DFT results

Within QSGW with the vertex, AgCdAlTe₃ (space group Cm) is found to have a quasiparticle band gap from QSGW including vertex corrections of 1.71 eV and an E_g^dir (QSGW + vertex) of 1.71 eV.